| compound | symmetry | functional | principal component of the electric field gradient at the scandium site [×10²¹ V/m²] | Sc quadrupolar asymmetry parameter η_Q | magnitude of the Sc quadrupole coupling constant [MHz] | highest ν_NQR(Sc) [MHz] |
|---|---|---|---|---|---|---|
| Zn2ScY3 | No. 26 | DFT (r2SCAN) | -0.91 | 0.51 | 4.85 | 1.01 |